Simulation summary

1. Ag2ZnSiSe4 in I-4, at 300 K: r2SCAN cubic anharmonicity of the forces at classical thermal amplitudes as a percentage of the harmonic term 22, 100 × τ_4ph⁻¹/τ_total⁻¹ for heat-carrying modes 32, percentage of lattice thermal conductivity from wave-like tunnelling 24
2. HfSiO₄ in I4₁/amd, #141, at a temperature of 300 K: r2SCAN cubic anharmonicity of the forces at classical thermal amplitudes as a percentage of the harmonic term 12, 100 × τ_4ph⁻¹/τ_total⁻¹ for heat-carrying modes 3, percentage of lattice thermal conductivity from wave-like tunnelling 2